{"compound": "Ni4IrTe4", "space_group": "Fm-3m", "method": "PBEsol", "formation energy per atom [eV per atom]": -0.1}
{"compound": "Ba(SeH)2", "space_group": "P212121", "method": "HSE06", "calculated energy gap [eV]": 4.1}